{"compound": "Se6Sn2Te", "space_group": "C2/m", "system": "antimony-for-tin substitution, Δμ at the growth limit of lowest defect ΔH_f", "method": "r2SCAN+rVV10 with HSE06 band edges", "E_f(q = +1, E_F = E_VBM) [eV]": 0.09, "E_f(q = 0, E_F = E_VBM) [eV]": 0.27, "E_f(q = -1, E_F = E_VBM) [eV]": 0.57}
{"compound": "β-B2O3", "space_group": "Cmc21", "system": "O vacancy, site 4a at 0 0.25 0.93, in the growth that favours it most", "method": "r2SCAN with HSE06 band edges", "remark": "further charges may be stable", "E_f(q = +2, E_F = E_VBM) [eV]": -5.18, "E_f(q = +1, E_F = E_VBM) [eV]": -0.95, "E_f(q = 0, E_F = E_VBM) [eV]": 2.14, "E_f(q = -1, E_F = E_VBM) [eV]": 9.17}
{"compound": "sulvanite-type Cu3Se4V", "system": "copper interstitial, Δμ at the growth limit of lowest defect ΔH_f", "method": "r2SCAN with HSE06 band edges", "E_f(q = +1, E_F = E_VBM) [eV]": -0.01, "E_f(q = 0, E_F = E_VBM) [eV]": 1.08, "E_f(q = -1, E_F = E_VBM) [eV]": 2.45}
{"compound": "InSiTe", "space_group": "R-3m", "system": "oxygen-for-tellurium substitution, Δμ at the growth limit of lowest defect ΔH_f", "method": "r2SCAN+rVV10 with HSE06 band edges", "E_f(q = 0, E_F = E_VBM) [eV]": 1.78}
{"compound": "AgBiCa2S4", "space_group": "Fmm2", "system": "lithium-for-calcium substitution, Δμ at the growth limit of lowest defect ΔH_f", "method": "r2SCAN with HSE06 band edges", "remark": "further charges may be stable", "E_f(q = 0, E_F = E_VBM) [eV]": 0.31, "E_f(q = -1, E_F = E_VBM) [eV]": 0.51}
{"compound": "cubic AgIn5S8", "system": "fluorine-for-sulfur substitution, 16e site at (0.87, 0.87, 0.87), most favorable growth conditions for the defect", "method": "r2SCAN with HSE06 band edges", "E_f(q = +1, E_F = E_VBM) [eV]": -1.02, "E_f(q = 0, E_F = E_VBM) [eV]": -0.09}
{"compound": "As2PtSi3", "space_group": "P1", "system": "selenium-for-arsenic substitution, 1a site, fractional coordinates 0.44, 0.69, 0.31, growth limit where the defect forms most readily", "method": "r2SCAN with HSE06 band edges", "remark": "further charges may be stable", "E_f(q = +1, E_F = E_VBM) [eV]": 0.21, "E_f(q = 0, E_F = E_VBM) [eV]": 0.96}
{"compound": "BeZnSn2As4", "space_group": "I-4", "system": "Cr on Sn's site, site 2d at 0 0.5 0.75, in the growth that favours it most", "method": "r2SCAN with HSE06 band edges", "E_f(q = 0, E_F = E_VBM) [eV]": 1.28, "E_f(q = -1, E_F = E_VBM) [eV]": 1.73, "E_f(q = -2, E_F = E_VBM) [eV]": 2.83}
{"compound": "O3PdSe", "space_group": "C2/m", "system": "copper in an interstitial position, μ_i fixed by the host's decomposition phases", "method": "r2SCAN+rVV10 with HSE06 band edges", "remark": "further charges may be stable", "E_f(q = +1, E_F = E_VBM) [eV]": 0.72}
{"compound": "S3Sr2Zn", "space_group": "Pnma", "system": "strontium vacancy, growth environment most conducive to this defect, lattice site 4c (0.24, 0.25, 0.96)", "method": "r2SCAN with HSE06 band edges", "remark": "further charges may be stable", "E_f(q = +4, E_F = E_VBM) [eV]": 0.93, "E_f(q = +2, E_F = E_VBM) [eV]": 0.58, "E_f(q = +1, E_F = E_VBM) [eV]": 1.91, "E_f(q = 0, E_F = E_VBM) [eV]": 1.90, "E_f(q = -2, E_F = E_VBM) [eV]": 3.94}
{"compound": "Ba4Sb6O19", "space_group": "I23", "system": "interstitial H, in the growth that favours it most", "method": "r2SCAN with HSE06 band edges", "E_f(q = +1, E_F = E_VBM) [eV]": -2.33}
{"compound": "InAl3As4", "space_group": "P-43m", "system": "C on As's site, in the growth that favours it most", "method": "r2SCAN with HSE06 band edges", "E_f(q = 0, E_F = E_VBM) [eV]": 2.31, "E_f(q = -1, E_F = E_VBM) [eV]": 2.40}
{"compound": "Ba5SSe4", "space_group": "Immm", "system": "hydrogen in an interstitial position, Δμ at the growth limit of lowest defect ΔH_f", "method": "r2SCAN+rVV10 with HSE06 band edges", "E_f(q = +1, E_F = E_VBM) [eV]": -0.08, "E_f(q = -1, E_F = E_VBM) [eV]": 3.49}
{"compound": "pyrite-type MgO2", "system": "oxygen vacancy, μ_i fixed by the host's decomposition phases", "method": "r2SCAN with HSE06 band edges", "E_f(q = 0, E_F = E_VBM) [eV]": 1.04, "E_f(q = -1, E_F = E_VBM) [eV]": 4.29, "E_f(q = -2, E_F = E_VBM) [eV]": 8.59}
{"compound": "CdO4Zn3", "space_group": "Pmn2_1", "system": "lithium-for-cadmium substitution, Δμ at the growth limit of lowest defect ΔH_f", "method": "r2SCAN with HSE06 band edges", "remark": "further charges may be stable", "E_f(q = 0, E_F = E_VBM) [eV]": 1.55, "E_f(q = -1, E_F = E_VBM) [eV]": 1.91}
{"compound": "GeS4Si", "space_group": "I-4", "system": "silicon vacancy, Δμ at the growth limit of lowest defect ΔH_f", "method": "r2SCAN with HSE06 band edges", "remark": "further charges may be stable", "E_f(q = +2, E_F = E_VBM) [eV]": -0.01, "E_f(q = +1, E_F = E_VBM) [eV]": 1.20, "E_f(q = 0, E_F = E_VBM) [eV]": 1.87, "E_f(q = -1, E_F = E_VBM) [eV]": 4.55, "E_f(q = -2, E_F = E_VBM) [eV]": 6.99}
{"compound": "wurtzite GaN", "space_group": "P6_3mc", "system": "lithium in an interstitial position, Δμ at the growth limit of lowest defect ΔH_f", "method": "r2SCAN with HSE06 band edges", "E_f(q = +1, E_F = E_VBM) [eV]": -0.78, "E_f(q = 0, E_F = E_VBM) [eV]": 2.39}
{"compound": "rocksalt SSr", "space_group": "Fm-3m", "system": "strontium interstitial, Δμ at the growth limit of lowest defect ΔH_f", "method": "r2SCAN+rVV10 with HSE06 band edges", "remark": "further charges may be stable", "E_f(q = +2, E_F = E_VBM) [eV]": -1.36, "E_f(q = +1, E_F = E_VBM) [eV]": 1.82}
{"compound": "BeCN2", "space_group": "I-42d", "system": "copper in an interstitial position, Δμ at the growth limit of lowest defect ΔH_f", "method": "r2SCAN with HSE06 band edges", "E_f(q = +1, E_F = E_VBM) [eV]": -0.03, "E_f(q = 0, E_F = E_VBM) [eV]": 4.31}
{"compound": "KO13P4Ta", "space_group": "P2_12_12_1", "system": "oxygen vacancy, 4a site, fractional coordinates 0.1, 0.4, 0.92, growth limit where the defect forms most readily", "method": "r2SCAN with HSE06 band edges", "remark": "further charges may be stable", "E_f(q = +2, E_F = E_VBM) [eV]": -4.24, "E_f(q = +1, E_F = E_VBM) [eV]": -1.54, "E_f(q = 0, E_F = E_VBM) [eV]": 0.61}
{"compound": "rutile F2Mg", "system": "zinc-for-magnesium substitution, Δμ at the growth limit of lowest defect ΔH_f", "method": "r2SCAN with HSE06 band edges", "E_f(q = +1, E_F = E_VBM) [eV]": -2.02, "E_f(q = -1, E_F = E_VBM) [eV]": 9.47, "E_f(q = -2, E_F = E_VBM) [eV]": 18.56}
{"compound": "BiPSr2Zn", "space_group": "P2_1/m", "system": "aluminum-for-zinc substitution, Δμ at the growth limit of lowest defect ΔH_f", "method": "r2SCAN+rVV10 with HSE06 band edges", "E_f(q = +1, E_F = E_VBM) [eV]": 0.57, "E_f(q = 0, E_F = E_VBM) [eV]": 1.10}
{"compound": "K2NiF4-type Ca2SiO4", "space_group": "I4/mmm", "system": "interstitial Si, in the growth that favours it most", "method": "r2SCAN with HSE06 band edges", "E_f(q = +4, E_F = E_VBM) [eV]": -5.91, "E_f(q = +1, E_F = E_VBM) [eV]": 4.93, "E_f(q = 0, E_F = E_VBM) [eV]": 8.28, "E_f(q = -1, E_F = E_VBM) [eV]": 12.06}
{"compound": "Ag5Ba2LaS6", "space_group": "C2/m", "system": "magnesium-for-lanthanum substitution, Δμ at the growth limit of lowest defect ΔH_f", "method": "r2SCAN with HSE06 band edges", "remark": "further charges may be stable", "E_f(q = +1, E_F = E_VBM) [eV]": 1.14, "E_f(q = -1, E_F = E_VBM) [eV]": 1.41}
{"compound": "F2O3WZn", "space_group": "Cmcm", "system": "thulium-for-zinc substitution, Δμ at the growth limit of lowest defect ΔH_f", "method": "r2SCAN with HSE06 band edges", "remark": "further charges may be stable", "E_f(q = +1, E_F = E_VBM) [eV]": -2.91, "E_f(q = 0, E_F = E_VBM) [eV]": 1.48}
{"compound": "Au3SnP7", "space_group": "P21/m", "system": "Sn vacancy, in the growth that favours it most", "method": "r2SCAN with HSE06 band edges", "remark": "further charges may be stable", "E_f(q = 0, E_F = E_VBM) [eV]": 3.23, "E_f(q = -1, E_F = E_VBM) [eV]": 3.25, "E_f(q = -2, E_F = E_VBM) [eV]": 3.32, "E_f(q = -3, E_F = E_VBM) [eV]": 3.49, "E_f(q = -4, E_F = E_VBM) [eV]": 3.88}
{"compound": "CuAu-ordered AlGaN2", "system": "hydrogen in an interstitial position, Δμ at the growth limit of lowest defect ΔH_f", "method": "r2SCAN with HSE06 band edges", "E_f(q = +1, E_F = E_VBM) [eV]": -0.08, "E_f(q = -1, E_F = E_VBM) [eV]": 5.70}
{"compound": "akimotoite (MgO3Si)", "space_group": "R-3", "system": "nitrogen-for-oxygen substitution, Δμ at the growth limit of lowest defect ΔH_f", "method": "r2SCAN with HSE06 band edges", "E_f(q = +3, E_F = E_VBM) [eV]": -1.20, "E_f(q = +1, E_F = E_VBM) [eV]": 1.12, "E_f(q = 0, E_F = E_VBM) [eV]": 2.62, "E_f(q = -1, E_F = E_VBM) [eV]": 5.94}
{"compound": "X2 phase O5SiY2", "system": "oxygen interstitial, Δμ at the growth limit of lowest defect ΔH_f", "method": "r2SCAN with HSE06 band edges", "remark": "further charges may be stable", "E_f(q = +2, E_F = E_VBM) [eV]": 0.09, "E_f(q = +1, E_F = E_VBM) [eV]": 1.06, "E_f(q = 0, E_F = E_VBM) [eV]": 2.15, "E_f(q = -1, E_F = E_VBM) [eV]": 5.17, "E_f(q = -2, E_F = E_VBM) [eV]": 8.05}
{"compound": "O25P6Si5", "space_group": "R-3", "system": "boron-for-silicon substitution, growth environment most conducive to this defect, lattice site 6c (0, 0, 0.43)", "method": "r2SCAN with HSE06 band edges", "remark": "further charges may be stable", "E_f(q = 0, E_F = E_VBM) [eV]": 1.68, "E_f(q = -1, E_F = E_VBM) [eV]": 3.72}
{"compound": "Lu2O5Zr", "space_group": "Cmcm", "system": "zirconium interstitial, Δμ at the growth limit of lowest defect ΔH_f", "method": "r2SCAN with HSE06 band edges", "remark": "further charges may be stable", "E_f(q = -2, E_F = E_VBM) [eV]": 13.83, "E_f(q = -3, E_F = E_VBM) [eV]": 19.98, "E_f(q = -4, E_F = E_VBM) [eV]": 25.73}
{"compound": "AsGa4Sb3", "space_group": "I-42m", "system": "oxygen-for-antimony substitution, Wyckoff 4d, x = 0, y = 0.5, z = 0.25, most favourable chemical potentials for this defect", "method": "r2SCAN+rVV10 with HSE06 band edges", "E_f(q = +1, E_F = E_VBM) [eV]": 2.81, "E_f(q = -1, E_F = E_VBM) [eV]": 2.81, "E_f(q = -2, E_F = E_VBM) [eV]": 4.00, "E_f(q = -3, E_F = E_VBM) [eV]": 5.28}